NaFeO₃ (space group R3̄) was studied in DFT-r2SCAN, where its energy by which FM order is favored over the best competing order equals -101 meV per magnetic atom. FeIrSbO6 (space group P-421m) was studied in DFT-r2SCAN, where its energy by which FM order is favored over the best competing order equals -137 meV per magnetic atom. Cr2S3 (space group R-3c) was studied in r²SCAN+rVV10, where its energy by which FM order is favored over the best competing order equals 21 meV per magnetic atom. Within r²SCAN+rVV10, RbV₂HTe₂ (space group P4/mmm) is found to have an energy by which FM order is favored over the best competing order of -322 meV per magnetic atom. Within DFT-r2SCAN, SrIrO₃ (space group R3̄c) is found to have an energy by which FM order is favored over the best competing order of 27 meV per magnetic atom. Within r²SCAN+U, LiAgV2Cl6 (space group R3) is found to have an energy by which FM order is favored over the best competing order of -5 meV per magnetic atom. Within DFT-PBE, Rh₂VSi (space group I4/mmm) is found to have an energy by which FM order is favored over the best competing order of 10 meV per magnetic atom.